We ran DFT-r2SCAN on cubic Pt4YbGe12 (No. 204) and found that its total spin moment is 0.00 μB per formula unit.
We ran DFT (LDA) on hexagonal Fe12BaO19 (No. 194) (remark: in its own antiferromagnetic order) and found that its total spin moment is 0.00 μB per formula unit.